Calculated properties

1. ZrWN2 (space group Pnma, No. 62): r²SCAN, harmonic upper bound over lower bound of the lowest forbidden phonon frequency range (DFT-r2SCAN, 1 if there is none) 1.32, r2SCAN ZPE 64.7 meV/atom, r2SCAN vibrational entropy at 298 K 80.4 J/(mol K)
2. Cu3Sn with 6 of 30 Cu atoms replaced by Ni and 2 of 10 Sn atoms by Ga: r2SCAN ΔV/V on formation from the elements -10.59 %, enthalpy of formation -0.0558 eV/atom, E_hull (compound itself excluded from the hull) 0.0521 eV/atom
3. Ba2Rh12Sb7 (space group P-6): r²SCAN, harmonic, at constant volume r²SCAN-calculated harmonic lattice heat capacity C_v at 298 K 502 J/(mol K)
4. Y4PS3 (space group I4/mmm): r2SCAN energy above the hull (EAH) 0.0 meV/atom, atomisation energy per atom 5.81 eV atom⁻¹, total density of states (TDOS) at E_F 0.37 per eV per atom, bare linear specific-heat coefficient γ_b 7.04 mJ/(mol K²), D_calc 4.65 g/cm³
5. glassy lanthanum barium hafnium oxide (La0.76Ba0.18Hf0.06O1.44): r²SCAN+rVV10 (remark: a learned potential made the glass) S_vib(300 K) 3.39 k_B per atom, zero-point vibrational energy 45.9 meV/atom
6. SrLaCuTe2S (space group Cmcm): r²SCAN+rVV10 Cv (T = 50 K) 70.2 J/(mol K), Cv (T = 100 K) 116.4 J/(mol K), Cv (T = 200 K) 139.2 J/(mol K), Cv (T = 298 K) 144.6 J/(mol K), Cv (T = 600 K) 148.2 J/(mol K), Cv (T = 1000 K) 149.4 J/(mol K)
7. PSe (space group P2_1/c, No. 14): r²SCAN+rVV10 phonon entropy at 50 K 11.8 J/(mol K), phonon entropy at 100 K 26.0 J/(mol K), phonon entropy at 200 K 48.8 J/(mol K), phonon entropy at 298 K 65.6 J/(mol K), phonon entropy at 600 K 98.4 J/(mol K), phonon entropy at 1000 K 123.4 J/(mol K)
8. Ba2HfSnO6 (space group Fm-3m, No. 225): r2SCAN Cv (T = 50 K) 44 J/(mol K), Cv (T = 100 K) 106 J/(mol K), Cv (T = 200 K) 174 J/(mol K), Cv (T = 298 K) 205 J/(mol K), Cv (T = 600 K) 236 J/(mol K), Cv (T = 1000 K) 244 J/(mol K)
9. SrNi2O4 (space group P21/m): r²SCAN+U phonon entropy at 50 K 7.0 J/(mol K), phonon entropy at 100 K 28.7 J/(mol K), phonon entropy at 200 K 81.2 J/(mol K), phonon entropy at 298 K 128.8 J/(mol K), phonon entropy at 600 K 234.5 J/(mol K), phonon entropy at 1000 K 319.2 J/(mol K)
10. Sm2MgIrO6 (space group P2_1/c, No. 14): r2SCAN phonon entropy at 50 K 14 J/(mol K), phonon entropy at 100 K 52 J/(mol K), phonon entropy at 200 K 134 J/(mol K), phonon entropy at 298 K 205 J/(mol K), phonon entropy at 600 K 357 J/(mol K), phonon entropy at 1000 K 479 J/(mol K)
11. PdGa intermetallic: r2SCAN ΔV/V on formation from the elements -13.5 %, enthalpy of formation -128.0 kJ/mol, E_hull (compound itself excluded from the hull) -20 kJ/mol
12. β-AgGaO2: r2SCAN phonon entropy at 50 K 18.4 J/(mol K), phonon entropy at 100 K 42.4 J/(mol K), phonon entropy at 200 K 81.6 J/(mol K), phonon entropy at 298 K 111.6 J/(mol K), phonon entropy at 600 K 173.2 J/(mol K), phonon entropy at 1000 K 222.0 J/(mol K)
13. ordered Ba0.5Sr0.5F (space group R-3m, No. 166): r2SCAN phonon entropy at 50 K 10.2 J/(mol K), phonon entropy at 100 K 28.4 J/(mol K), phonon entropy at 200 K 56.4 J/(mol K), phonon entropy at 298 K 74.8 J/(mol K), phonon entropy at 600 K 108.8 J/(mol K), phonon entropy at 1000 K 134.0 J/(mol K)
14. Zr5Al3 (space group P-3m1, No. 164): a learned potential, harmonic, at constant volume, without any electrons' part, on a structure that the potential relaxed and DFT didn't lattice specific heat C_v at 298 K (harmonic phonons, ML potential) 184.8 J/(mol K)
15. Mn3AlC (space group Pm-3m, No. 221): PBEsol, quasi-harmonic to first order, at constant pressure, with the electrons' part, if any isobaric heat capacity C_p at 300 K (PBEsol) 103.5 J/(mol K) [experiment: heat capacity 124.4 J/(mol K) (305.15 K)]
16. Gd6CoTe2 (space group P-62m, No. 189), -1% uniaxial strain along [0001]: PBEsol+DMFT electronic specific heat coefficient 18.162 mJ/(mol K²)
17. CsW2(NO2)F14 (space group P-1): a learned potential, harmonic, on a structure that the potential relaxed and DFT didn't first phononic band gap edge ratio from a machine-learned interatomic potential (upper/lower, 1 when there is no gap) 1.11, zero-point vibrational energy (ZPVE) from a machine-learning interatomic potential 67.4 meV/atom, vibrational contribution to the entropy at T = 298 K (ML potential) 552 J/(mol K)
18. Sc6PdSi2 (space group P-62m, No. 189): r2SCAN energy above the hull (EAH) 69 meV/atom, atomisation energy per atom 4.81 eV atom⁻¹, total density of states (TDOS) at E_F 0.58 per eV per atom, bare linear specific-heat coefficient γ_b 12.33 mJ/(mol K²), D_calc 3.89 g/cm³
19. Ti11Rh9Pt4 (space group Cmmm): r2SCAN energy above the hull (EAH) 54 meV/atom, atomisation energy per atom 5.98 eV atom⁻¹, total density of states (TDOS) at E_F 0.51 per eV per atom, bare linear specific-heat coefficient γ_b 28.8 mJ/(mol K²), D_calc 10.32 g/cm³, formation energy with SOC -0.837 eV atom⁻¹
20. Sc13Ni2 (space group P-1, No. 2): r2SCAN energy above the hull (EAH) 85 meV/atom, atomisation energy per atom 4.16 eV atom⁻¹, total density of states (TDOS) at E_F 0.96 per eV per atom, bare linear specific-heat coefficient γ_b 33.9 mJ/(mol K²), D_calc 3.45 g/cm³
21. Zr3TaAl2C2 (space group P3m1): r2SCAN energy above the hull (EAH) 73 meV/atom, atomisation energy per atom 6.63 eV atom⁻¹, total density of states (TDOS) at E_F 0.37 per eV per atom, bare linear specific-heat coefficient γ_b 6.88 mJ/(mol K²), D_calc 6.71 g/cm³, formation energy with SOC -0.698 eV atom⁻¹
22. Pt5AgAs (space group P4/mmm): r2SCAN energy above the hull (EAH) 46 meV/atom, atomisation energy per atom 4.99 eV atom⁻¹, total density of states (TDOS) at E_F 0.65 per eV per atom, bare linear specific-heat coefficient γ_b 10.64 mJ/(mol K²), D_calc 16.99 g/cm³, formation energy with SOC -0.079 eV atom⁻¹
23. Cs2NiBr5 (space group P4/mmm, No. 123): PBEsol+DMFT electronic specific heat coefficient 15.864 mJ/(mol K²)
24. LaCu2Al3 (space group P6/mmm, No. 191): PBEsol min. optical phonon freq. at Γ (imag. as negative) 113.4 1/cm, average linear CTE at 300 K 12.39 ×10⁻⁶ K⁻¹, thermodynamic Grüneisen parameter γ_th at 300 K 1.652, heat capacity C_p at 300 K 141.78 J/(mol K), 298.15 K entropy 185.40 J/(mol K)